Calculations on RhPd12Au3 (P4/mmm) with r2SCAN yield a unit-cell volume of 246.1 Å³ and a number of atoms in the cell of 16.
With r²SCAN+rVV10, we obtain for InSb10Te (P3m1, trigonal) a volume of the unit cell (12 atoms) of 367.7 Å³ and a volume per atom of 30.64 Å³.